{"compound": "vertical magnesium hydroxide/tungsten diselenide heterostructure of monolayers", "method": "r2SCAN+rVV10", "binding energy [meV/Å²]": 14.0, "spacing [Å]": 2.71, "interface dipole [eV]": -0.0939}
{"compound": "yttrium aluminum carbide (YAl3C3)", "space_group": "P63/mmc, #194", "system": "mobile holes (h⁺)", "method": "r2SCAN with spin–orbit coupling", "remark": "The undoped crystal's own electrons and holes change the coefficient by 10 μV/K or more up to 10¹⁸ per cm³ at 300 K, up to 10¹⁹ at 600 K and up to 10²⁰ at 900 K, and the second set's often at heavier doping and lower temperature too. Those values, of which some even have their sign reversed, hang on the gap, and on giving electrons and holes the same relaxation time. r2SCAN usually makes a gap too narrow. HSE06 gives these bands a gap of 0.60 eV", "Seebeck coefficient at 300 K (doping 1e+18 per cm³) [μV/K]": 359, "Seebeck coefficient at 300 K (doping 1e+19 per cm³) [μV/K]": 217, "Seebeck coefficient at 300 K (doping 1e+20 per cm³) [μV/K]": 72}
{"compound": "NbBrCl3", "space_group": "C2/m, #12", "method": "r2SCAN+rVV10", "shear modulus [GPa]": 9.5, "Young's modulus [GPa]": 24.3, "Poisson ratio": 0.28, "density [g/cm³]": 3.61, "hydrostatic bulk modulus [GPa]": 15.8, "universal anisotropy index": 4.3}
{"compound": "fluorite-type strontium fluoride (111) covered by rhodium(111)", "method": "r2SCAN+rVV10 with HSE06 band edges", "electron barrier [eV]": 3.84}
{"compound": "niobium titanium molybdenum silicide (NbTiMo2Si4)", "space_group": "Pm, #6", "method": "r2SCAN meta-GGA", "calculated band gap [eV]": 0.00}
{"compound": "Ba2InSbSe5", "space_group": "Cmc21", "method": "r2SCAN+rVV10", "nearest neighbours (In–Se) [Å]": 2.55, "nearest neighbours (Sb–Se) [Å]": 2.61, "nearest neighbours (Ba–Se) [Å]": 3.25}
{"compound": "calcium iridium silicide (Ca2IrSi)", "space_group": "R3m, #160", "system": "neutral Si vacancy, 28 atoms per supercell, pure elements as reference", "method": "SevenNet-0 (machine-learned potential)", "formation energy [eV]": 2.83}
{"compound": "Y2SH4", "space_group": "R-3m, #166", "method": "r2SCAN+D3(BJ)", "static dielectric constant": 15.7}
{"compound": "P-3m1 Ta2C(0001) on Fm-3m TiC(100)", "method": "r2SCAN+rVV10", "work of separation [J/m²]": 4.44, "shortest distance across [Å]": 2.22, "contact potential [eV]": 0.46}
{"compound": "tin vanadium fluoride (Sn2VF6)", "space_group": "P-3m1, #164", "method": "HSE06 hybrid DFT", "sizes of the largest moments within atomic spheres (V) [μB]": 2.31}
{"compound": "Mg-Ag-Ga compound Mg4Ag5Ga2", "space_group": "C2/m, #12", "method": "r2SCAN meta-GGA", "nearest neighbours (Ag–Ga) [Å]": 2.70, "nearest neighbours (Mg–Ag) [Å]": 2.80}
{"compound": "lanthanum palladium gold germanide (La2PdAuGe2)", "space_group": "P-6m2, #187", "method": "r2SCAN meta-GGA", "states at the Fermi level per eV per atom of its element (La 5d)": 0.31, "states at the Fermi level per eV per atom of its element (La 4f)": 0.057, "states at the Fermi level per eV per atom of its element (Pd 4d)": 0.20, "states at the Fermi level per eV per atom of its element (Au 5d)": 0.080, "states at the Fermi level per eV per atom of its element (Ge 4s)": 0.011, "states at the Fermi level per eV per atom of its element (Ge 4p)": 0.44}